Computed values

According to DFT-LDA, Ag4CdHgBr8 [Amm2] has a volume of the conventional unit cell of 788.3 Å³ and a number of formula units Z of 2.
According to r2SCAN+rVV10, Sb3SeS3 [P-1] has a cell volume (14 atoms) of 387.1 Å³.
At the r2SCAN meta-GGA level, Cr2MoO6 [P42/mnm] shows a volume of the unit cell (18 atoms) of 184.5 Å³.
According to HSE06 hybrid DFT, WNi3Cd2 [P4/mmm] has a volume of the conventional unit cell (6 atoms) of 84.48 Å³ and a volume per atom of 14.08 Å³.